DFT results

crystal & space group & case & theory & remark & result \\
\hline
Ti4Ru6Bi2SbAs & Cm & - & TM & - & calculated smallest direct gap 0.491 eV \\
hexagonal K$_2$S & #194 & - & r²SCAN + spin-orbit coupling & - & valence spin splitting 0.00 meV; valence spin splitting coefficient α 0.00 eV Å; conduction spin splitting 0.00 meV; conduction spin splitting coefficient α 0.00 eV Å \\
trigonal Na$_2$Cd$_3$SnO$_6$ & #151 & (11$\bar{2}$2)-oriented surface & r²SCAN & - & surface energy 0.9 J/m2 \\
wurtzite GaN & P63mc & Li on Ga's site, in the growth that favours it most & r²SCAN with HSE06 band edges & further charges may be stable & formation energy with Fermi level in mid gap 3.15 eV \\
orthorhombic ScHfPd$_4$Si$_2$ & #38 & - & r²SCAN & - & absorption of a small sphere in water (400 to 700 nm) 14 μm²/μm³; absorption of a small sphere in water (700 to 1350 nm) 5.5 μm²/μm³ \\
RuRh4Pt4 & I4/mmm & - & r²SCAN & - & mean Bader charge (Ru) 0.42 e; mean Bader charge (Rh) 0.13 e; mean Bader charge (Pt) -0.23 e \\
monoclinic LiV$_6$O$_{13}$ & #12 & - & r²SCAN+U & - & mean interband ε2 from 800 to 2500 nm 4.1 \\
monoclinic Ba$_2$Si$_3$O$_8$ & #14 & interstitial H ($\mathrm{H_{i}}$) & r²SCAN with HSE06 band edges & - & transition level above valence band (+1/-1) 4.14 eV; transition level below conduction band (+1/-1) 2.16 eV \\
orthorhombic BaGe & #63 & - & r²SCAN + spin-orbit coupling & The undoped crystal's own electrons and holes change the coefficient by 10 μV/K or more up to 10²⁰ per cm³ at 300 K, up to 10²¹ at 600 K and up to 10²¹ at 900 K, and the second set's often at heavier doping and lower temperature too. Those values, of which some even have their sign reversed, hang on the overlap, and on giving electrons and holes the same relaxation time. r2SCAN can close a real gap. HSE06 gives these bands no gap & undoped conductivity over relaxation time (c, 300 K) 130 ×10¹⁸ per Ω m s; undoped conductivity over relaxation time (c, 600 K) 140 ×10¹⁸ per Ω m s; undoped conductivity over relaxation time (c, 900 K) 140 ×10¹⁸ per Ω m s \\
monoclinic In$_3$AsSb$_2$ & #12 & (100)-oriented surface, t$_{film}$ = 9.1 Å & r²SCAN+D4 & - & density of states within about 0.2 eV of the Fermi level 0.379 states/eV per atom \\
Ti15Mn8Co8Ga & F-43m & - & r²SCAN & - & shear modulus 105 GPa; Young's modulus 269 GPa \\
monoclinic Ba$_8$RhAg$_2$ & #12 & - & r²SCAN+rVV10 & - & energy of formation -0.1 eV/atom \\
cubic ScPdAg$_2$ & #216 & - & r²SCAN & - & unscreened plasma energy of free electrons 6.26 eV; lowest plasmon 2.00 eV; width of clear window above plasmon 0.00 eV; plasmonic quality −ε1/ε2 at 633 nm 0.38; sunlight absorbed by an opaque piece 34 %; daylight through a 10 nm film 57 % \\
BeO & P42/mnm & -3% uniaxial strain along [100] & MACE-MPA-0 (machine-learned potential) & - & energy relative to the unstrained cell 5.986 meV/atom; uniaxial stress, positive in tension -8.945 GPa \\
Ca6YSe8 & Fm-3m & neutral Se vacancy (6-fold site), 30-atom cell & r²SCAN & - & density of states within about 0.4 eV of the Fermi level 0.007 states/eV per atom \\
cubic Fr$_2$TlLuF$_6$ & #225 & - & r²SCAN shifted to the HSE06 gap + spin-orbit coupling & - & onset of direct absorption at 10 per μm 5.82 eV; direct absorption at 589 nm 0.00 per μm; efficiency of an ideal solar cell 0.5 μm thick by direct absorption 0.0 % \\
trigonal ScRh$_3$Sn$_2$ & #164 & - & r²SCAN & - & mean interband ε2 from 800 to 2500 nm 19 \\
tetragonal Ca$_2$AgGa$_4$Al$_3$ & #115 & - & r²SCAN & - & permittivity at 633 nm (ε1) 0.00; permittivity at 633 nm (ε2) 21 \\
Ca2WMoO6 & C2/m & - & r²SCAN+U & - & energy above hull 45 meV/atom; density 6.17 g/cm³ \\
NaCl-type HfC & - & (111) biaxial strain, ε = +3% & r²SCAN & - & volume 13 Å³/atom \\
orthorhombic BaVO$_2$(SeO$_3$)F & #61 & - & r²SCAN & - & mean Bader charge (Ba) 1.72 e; mean Bader charge (V) 2.31 e; mean Bader charge (Se) 2.10 e; mean Bader charge (O) -1.07 e; mean Bader charge (F) -0.79 e \\
monoclinic Ti$_2$Al$_3$Ag$_3$ & #6 & - & PBEsol+SOC & doubtful: it includes the strain energy of another functional's geometry & energy of mixing from TiAg3 and TiAl3 in the P63/mmc structure -89.16 meV/atom \\
monoclinic Sb$_3$O$_6$TeCl & #8 & - & r²SCAN+rVV10 & - & electron mass (along b) 0.43 m_e; electron mass (at 4° from a) 1.4 m_e; electron mass (at 4° from the normal to the ab plane) 10 m_e \\
CeNiZn2 & Cmcm & - & r²SCAN & - & states at the Fermi level per eV per atom of its element (Ce 5d) 0.52; states at the Fermi level per eV per atom of its element (Ce 4f) 2.34; states at the Fermi level per eV per atom of its element (Ni 3d) 0.24; states at the Fermi level per eV per atom of its element (Zn 3d) 0.008 \\
orthorhombic La$_6$PtAg$_5$ & #65 & - & r²SCAN & - & wavelength (dip in reflectance) 600 nm; reflectance (dip in reflectance) 48 % \\
cubic GaAs(110)/cubic GaP(110) stack & - & - & r²SCAN+rVV10 & - & work of separation 1.91 J/m²; shortest distance across 2.34 Å; interface dipole -0.0592 eV \\
tetragonal NaHS & #129 & - & HSE06+D3 & - & volume 19 Å³/atom \\
rhombohedral BaMoF$_6$ & #148 & - & r²SCAN & doubtful: the average over energy may be far from the value at the Fermi level itself, and can even change the other way & density of states within about 0.2 eV of the Fermi level 0.995 states/eV per atom \\
zinc-blende GaAs & F-43m & Br on As's site & DD-RSH-CAM & further charges may be stable & transition level above valence band (+2/+1) 1.42 eV; transition level below conduction band (+2/+1) 0.11 eV \\
hexagonal Zr$_6$GaZn & #187 & - & r²SCAN & doubtful & resistivity from phonons at 300 K (in the basal plane) 117.5 μΩ cm; resistivity from phonons at 300 K (along c) 147.6 μΩ cm; electron-phonon coupling constant λ 0.846; electrons' mean free path at 300 K 1.385 nm \\
hexagonal Sr$_3$RuN$_3$ & #176 & - & HSE06 & - & calculated band gap 0.0 eV \\
tetragonal Hf$_2$VPd & #123 & - & r²SCAN & - & electrons per atom (filled shells, Hf 5d) 3.0; band centre from the Fermi level (filled shells, Hf 5d) -2.21 eV; electrons per atom (filled shells, V 3d) 3.9; band centre from the Fermi level (filled shells, V 3d) -1.52 eV; electrons per atom (filled shells, Pd 4d) 9.2; band centre from the Fermi level (filled shells, Pd 4d) -4.12 eV \\